Calculated properties

Q: What does r2SCAN meta-GGA give for RuTa2W (Fm-3m)?
A: The unit cell volume (16 atoms) is 259.5 Å³ and the volume per atom is 16.22 Å³.

Task: estimate the MACE-MPA-0 (machine-learned potential) result for Cd3BaO4 (Cmmm).
Answer: unit cell volume 247.8 Å³, number of atoms in the cell 16 and volume per atom 15.49 Å³

Task: estimate the DFT (PBEsol) result for Hg5S4Se (Cm).
Answer: unit cell volume 523.7 Å³ and number of atoms in the cell 20

Q: What does r2SCAN meta-GGA give for Pt3Zr (I4/mmm)?
A: The unit cell volume (8 atoms) is 131.0 Å³.

Q: What does DFT (PBEsol) give for AgPd2Sc3 (P4/mmm)?
A: The unit cell volume (Z = 1) is 108.4 Å³.

Q: What does r2SCAN+D3(BJ) give for SnPt2S2Se4 (C2)?
A: The unit cell volume is 412.7 Å³ and the number of formula units Z is 2.

Q: What does r2SCAN meta-GGA give for CaO (Pm-3m)?
A: The unit cell volume (Z = 1) is 24.46 Å³.

Task: estimate the r2SCAN meta-GGA result for Al5Ga6 (C2/m).
Answer: unit cell volume 385.7 Å³ and number of atoms in the cell 22

Q: What does r2SCAN meta-GGA give for Hg3Mo4Nb4Pd (C2/m)?
A: The unit cell volume (48 atoms) is 842.4 Å³.

Task: estimate the r2SCAN meta-GGA result for LaLuSbTe (R3m).
Answer: unit cell volume (hexagonal axes) 373.7 Å³ and number of atoms in the cell 12

Q: What does DFT (PBEsol) give for ZrAl2 (P6222)?
A: The unit cell volume is 169.5 Å³, the number of formula units Z is 3 and the volume per atom is 18.83 Å³.

Task: estimate the r2SCAN meta-GGA result for Ba3Nb4O12 (Im-3m).
Answer: unit cell volume (Z = 2) 532.0 Å³